Computed values

crystal; space group; case; theory; remark; result; expt.
K3H2Br3; C2/m; -; r2SCAN+rVV10; -; "m_e*[010] 0.49 m_e; electron effective mass at 12° from the a axis 0.53 m_e; electron effective mass m_e* at 12° from the (001) normal 1.8 m_e"; -
Pd2PTe2; P63/mmc; -; r2SCAN+rVV10; -; "spectral width of the indefinite-permittivity range 0.00 eV; average interband dielectric loss factor ε″ over the 800–2500 nm band 61"; -
CaBi6O4(PO4)4; P-1; -; DFT-r2SCAN; -; "distance to the convex hull 0.0 meV atom⁻¹; cohesive energy per atom 4.88 eV per atom; theoretical density 6.89 g/cc; E_form (SOC) -2.003 eV per atom"; -
dicalcium ferrite; Pbam; -; DFT-HSE06; -; maximum magnitude of the atomic-sphere moment μ(Fe) 3.79 μ_B; Ca2Fe2O5 (Pnma): ordered moment = 4.5 μB (for Fe, 4.2 K)
ordered InAs0.5P0.5; P-4m2; Cr_In; r2SCAN+rVV10 with HSE06 band edges; -; "0–0 transition energy for electron capture starting from charge state +1 0.66 eV; Franck-Condon shift d_FC for capture of an electron by a center of charge +1 0.22 eV; ⟨ħω⟩ (e⁻ capture, initial q = +1) 28 meV; lower limit of the Huang-Rhys parameter for electron capture at q = +1 8.1; classical energy barrier to non-radiative electron capture by the defect in charge state +1 0.21 eV; emission peak energy for radiative electron capture in charge state +1 0.44 eV"; -
Rb3Pm2AcSe6; C2/m; -; DFT-HSE06; 4f levels left out; "calculated smallest valence-to-conduction band separation at the same k-point 3.20 eV; bandgap calculated with spin–orbit coupling (SOC) 2.72 eV; calculated spin-orbit-corrected direct band-gap energy 3.13 eV"; -
Na2Sn2S3; Cm; -; r2SCAN+rVV10; -; cell volume per atom 25.3 A^3/atom; -
Sr2Ir3AuGa4; P-4m2; -; DFT-r2SCAN; -; "unscreened Drude plasma frequency ħω_p 3.92 eV; smallest principal Drude plasma energy ħω_p 3.25 eV; energy of the lowest-lying plasmon 13.09 eV; negative of the ratio of the real to the imaginary part of the permittivity at 633 nm 0.29; fraction of incident sunlight absorbed by an opaque specimen 37 %; visible light transmission (VLT) through a 10 nm film 28 %"; -